First-principles data

At the r2SCAN+rVV10 shifted to the HSE06 gap level, SeI2 (space group Fd-3m, cubic) shows a coefficient of direct absorption for 589 nm light of 23 per μm and a η_max of an ideal 0.5 μm thick solar cell (direct transitions only) of 4.0 %.